DFT results

We ran r2SCAN on Mg2Si (space group Fm-3m) and found that its calculated electronic band gap is 0.44 eV. Measurements on it find a band gap of 0.77 eV (antifluorite, 0 K, indirect).

When ZnLaRbSe3 (space group Cmcm) is calculated with r²SCAN+rVV10, the calculated electronic band gap is 2.50 eV.

When the (001) surface of Mg2GeO4 (space group Fddd) (8.1 Å thick layer) is calculated with HSE06, the calculated electronic band gap is 4.52 eV. Measurements on Mg2GeO4 (spinel, Fd-3m) find an optical gap of 5.1 eV (film, spectroscopic ellipsometry).

We ran HSE06 on GeSi2 (space group P-6m2) and found that its calculated electronic band gap is 0.59 eV.

We ran GLLB-SC on SnZnRb2Te4 (space group I-42m) (uniaxial [001] strain of -1.5%, laterally clamped) and found that its calculated electronic band gap is 1.66 eV.

We ran HSE06 on Ga4In2AsPSb4 (space group Cm) and found that its calculated electronic band gap is 0.00 eV.

We ran GW (G₀W₀@r²SCAN) on Al5N2P3 (space group R3m) (lattice parameters set to Ga5N2P3 values) and found that its calculated electronic band gap is 1.22 eV.

When AlIn4As3Sb2 (space group R3m) ((0001) biaxial strain, ε = +1.5%) is calculated with AM05, the calculated electronic band gap is 0.00 eV.